Simulation summary

## hcp Co [P63/mmc]
DFT (PBE) results
volume of the conventional unit cell: 21.72 Å³
number of atoms in the cell: 2

## Be2PH [Pm]
hybrid DFT (HSE06) results
volume of the conventional unit cell (8 atoms): 87.68 Å³

## monoclinic Zn$_{2}$As$_{2}$O$_{7}$ [C2/m, no. 12]
r2SCAN+rVV10 results
volume of the conventional unit cell: 258.5 Å³
number of formula units Z: 2

## rhombohedral LiRuO$_{3}$ [R3c, no. 161]
DFT (r2SCAN) results
volume of the conventional unit cell (hexagonal axes): 284.4 Å³
number of atoms in the cell: 30
volume per atom: 9.480 Å³

## hexagonal LaPdAl [P$\bar{6}$m2, no. 187]
MACE-MPA-0 (machine-learned potential) results
volume of the conventional unit cell (3 atoms): 70.83 Å³
volume per atom: 23.61 Å³

## tetragonal Ag$_{3}$Cl$_{2}$F [I4/mmm, no. 139]
DFT (PBEsol) results
volume of the conventional unit cell (12 atoms): 220.3 Å³

## RuIr3 [Pmmm]
PET-OMAD-S (machine-learned potential) results
volume of the conventional unit cell: 55.46 Å³
number of atoms in the cell: 4
volume per atom: 13.87 Å³

## hexagonal Sc$_{6}$As$_{5}$Se [P$\bar{6}$m2, no. 187]
DFT (r2SCAN) results
volume of the conventional unit cell (12 atoms): 248.0 Å³
volume per atom: 20.67 Å³

## orthorhombic AcAg$_{2}$BS$_{4}$ [I222, no. 23]
hybrid DFT (HSE06) results
remark: doubtful
volume of the conventional unit cell: 322.2 Å³
number of atoms in the cell: 16

## BAl3P2As2 [Pmm2]
DFT-LDA results
volume of the conventional unit cell (8 atoms): 151.2 Å³

## monoclinic ordered Bi$_{2}$Sn$_{0.25}$Si$_{1.75}$O$_{7}$ [Cm, no. 8]
r2SCANh results
volume of the conventional unit cell (88 atoms): 1239 Å³

## trigonal BaLuPd$_{2}$P$_{2}$ [P$\bar{3}$m1, no. 164]
PET-OMat-S (machine-learned potential) results
volume of the conventional unit cell: 128.1 Å³
number of formula units Z: 1

## CdBe4S5 [R3m]
PET-OMAD-S (machine-learned potential) results
volume of the conventional unit cell (hexagonal axes): 480.3 Å³
number of atoms in the cell: 30

## Au5Zn3 [P4/mmm]
hybrid DFT (HSE06) results
volume of the conventional unit cell: 130.4 Å³
number of atoms in the cell: 8

## trigonal BiPoI [P3m1, no. 156]
r2SCAN+rVV10 results
volume of the conventional unit cell (3 atoms): 117.6 Å³

## trigonal TlPtSbO$_{6}$ [P312, no. 149]
DFT (PBEsol) results
volume of the conventional unit cell (Z = 1): 113.5 Å³
volume per atom: 12.61 Å³

## hexagonal TiC [P6$_{3}$/mmc, no. 194]
rVV10 results
volume of the conventional unit cell: 49.37 Å³
number of formula units Z: 2

## cubic ZnO [F$\bar{4}$3m, no. 216]
DFT (r2SCAN) results
volume of the conventional unit cell (Z = 4): 94.96 Å³

## orthorhombic ordered SrMg$_{0.25}$Zn$_{0.75}$ [Cmmm, no. 65]
PET-OMAD-S (machine-learned potential) results
volume of the conventional unit cell: 471.1 Å³
number of atoms in the cell: 16
volume per atom: 29.44 Å³

## CuPt-ordered Ga$_{2}$PAs
AM05 results
volume of the conventional unit cell (hexagonal axes): 261.6 Å³
number of formula units Z: 3

## orthorhombic Te$_{2}$SO$_{7}$ [Pmn2$_{1}$, no. 31]
r2SCAN+rVV10 results
volume of the conventional unit cell (20 atoms): 285.0 Å³

## monoclinic InYTe$_{2}$ [Cm, no. 8]
PET-OMAD-S (machine-learned potential) results
volume of the conventional unit cell (Z = 2): 260.6 Å³

## monoclinic Ba$_{2}$GeSe$_{4}$ [P2$_{1}$/m, no. 11]
r2SCAN+rVV10 results
volume of the conventional unit cell (Z = 2): 429.5 Å³

## monoclinic Ba$_{8}$SiGe$_{3}$O$_{16}$ [Pm, no. 6]
DFT (PBEsol) results
volume of the conventional unit cell: 457.4 Å³
number of formula units Z: 1
volume per atom: 16.34 Å³

## orthorhombic V$_{2}$MoO$_{8}$ [Pmn2$_{1}$, no. 31]
r2SCAN+rVV10 results
volume of the conventional unit cell: 284.0 Å³
number of atoms in the cell: 22

## Hf4N [Pm-3m]
PBEsol+SOC results
volume of the conventional unit cell: 88.27 Å³
number of formula units Z: 1

## tetragonal Y$_{3}$Fe$_{2}$Zn [P4/mmm, no. 123]
hybrid DFT (HSE06) results
remark: doubtful
volume of the conventional unit cell: 138.2 Å³
number of atoms in the cell: 6

## orthorhombic ZrGe$_{3}$ [Cmcm, no. 63]
DFT (r2SCAN) results
volume of the conventional unit cell: 293.6 Å³
number of atoms in the cell: 16

## monoclinic AgMgPdF$_{6}$ [C2/c, no. 15]
DFT (r2SCAN) results
volume of the conventional unit cell (Z = 4): 499.7 Å³
volume per atom: 13.88 Å³

## orthorhombic MgNi$_{2}$Sn$_{2}$ [Cmcm, no. 63]
DFT (r2SCAN) results
volume of the conventional unit cell: 385.8 Å³
number of atoms in the cell: 20
volume per atom: 19.29 Å³

## tetragonal LaCuOSe [P4/nmm, no. 129]
MACE-MPA-0 (machine-learned potential) results
volume of the conventional unit cell: 147.2 Å³
number of formula units Z: 2

## orthorhombic Rh$_{3}$Al$_{5}$ [Cmmm, no. 65]
DFT (r2SCAN) results
volume of the conventional unit cell: 221.9 Å³
number of formula units Z: 2
volume per atom: 13.87 Å³